Compound	Space group	Theory	Thermoelectric power of the undoped crystal at room temperature with density-of-states scattering [μV K⁻¹]	Thermoelectric power of the undoped crystal at 600 K with density-of-states scattering [μV K⁻¹]	Thermoelectric power of the undoped crystal at 900 K with density-of-states scattering [μV K⁻¹]
AuGeAs	C2	HSE06 with spin–orbit coupling	-417	-118	-20